Computed values

Q: What does PBEsol give for hexagonal CaRh5 (P6/mmm)?
A: The unit cell volume is 98.77 Å³, the number of formula units Z is 1 and the volume per atom is 16.46 Å³.

Q: What does PBE give for Ga3AlP4 (Cm)?
A: The unit-cell volume is 334.5 Å³ and the number of formula units Z is 2.